Computed values

SrNaPo$_3$ (#63) by r2SCAN+rVV10 -> net magnetic moment 0.00 μB/atom
RbIF4 (I4/mcm) by DFT (r2SCAN) -> net magnetic moment 0.00 μB/atom
Ru$_2$MgGd$_3$ (#123) by DFT (r2SCAN) -> largest atomic moment 7.15 μB, magnetisation 1.82 T, size of the spin polarisation at Fermi level 1 %, lead of parallel spins over the best other order 6 meV per magnetic atom
Al$_4$Ti(110) (#12), slab thickness = 9.0 Å by DFT (PBE) -> work function 4.18 eV